First-principles data

formula & symmetry & functional & density of states effective mass for electrons [m₀] & effective density of states for electrons at room temperature [cm^-3] & energy separation to the next conduction band [eV] & hole effective mass [m₀] & m$_{dh}$* [m₀] & effective valence band density of states (300 K) [cm^-3] \\
\hline
Al$_2$GaAs$_3$ & #9 & r²SCAN & 0.79 & 1.8e+19 & 0.24 & 0.48 & 1.5 & 4.6e+19 \\